Simulation summary

Calculations on SnAgTl2Te4 (C2) with r2SCAN+rVV10 yield a V/N of 33.3 Å^3/atom.
With LDA, we obtain for Al5NP2As2 (R3m) a V/N of 18.8 Å^3/atom.
Calculations on BaCaPI (R3m) with r2SCAN yield a V/N of 35.0 Å^3/atom.
Calculations on WNiCu2S5 (P3) with r2SCAN+rVV10 yield a V/N of 17.1 Å^3/atom.
With r2SCAN, we obtain for BaZrV2O8 (C2/m) a V/N of 16.5 Å^3/atom.
Calculations on K2ZnPbO4 (P2/m) with PBEsol yield a V/N of 14.1 Å^3/atom.
With r2SCAN+U, we obtain for Mo17O47 (P1) a V/N of 13.6 Å^3/atom.
With r2SCAN+rVV10, we obtain for Tl2UO6 (P321) a V/N of 14.4 Å^3/atom.
Calculations on Li2GeTe3 (Cc) with r2SCAN yield a V/N of 30.5 Å^3/atom.
With r2SCAN, we obtain for PtY6Se2S3 (C2/m) a V/N of 22.8 Å^3/atom.
Calculations on Ta3Ru3AgAl (Pmm2) with PBEsol yield a V/N of 15.5 Å^3/atom.
Calculations on CdI2-type HfS2 (at 1 GPa) with optB88-vdW yield a V/N of 21.3 Å^3/atom.
Calculations on ZnAl2SeS3 (Cm) with PBEsol yield a V/N of 21.0 Å^3/atom.
With PBEsol, we obtain for GaPd5P (P4/mmm) a V/N of 14.5 Å^3/atom.
Calculations on Co2Mg4Sc5 (Pbam) with r2SCAN yield a V/N of 20.5 Å^3/atom.
With r2SCAN, we obtain for Y2TiN2 (Pbcm) a V/N of 15.3 Å^3/atom.
With r2SCAN, we obtain for In2PtYb (Cmcm) a V/N of 22.3 Å^3/atom.
Calculations on orthorhombic Sr2SiO4 with r2SCAN yield a V/N of 13.9 Å^3/atom.
Calculations on ordered Ba0.25Sr0.75Al2 (R3m) with r2SCAN yield a V/N of 24.0 Å^3/atom.
Calculations on Cu2GeTe3 (Cm) with PBEsol yield a V/N of 26.4 Å^3/atom.
With r2SCAN, we obtain for Sc2CuSr2BaLiO5Te2 (I-4m2) a V/N of 17.8 Å^3/atom.
With optB88-vdW, we obtain for Sn2HfS5Se (Cm) (ε_[001] = -1.5%, uniaxial) a V/N of 23.9 Å^3/atom.
Calculations on RuNi5Nb4Ti2 (I4mm) with PET-OMat-S (machine-learned potential) yield a V/N of 14.4 Å^3/atom.
Calculations on InSbSTe2 (C2/m) with r2SCAN+D4 yield a V/N of 29.8 Å^3/atom.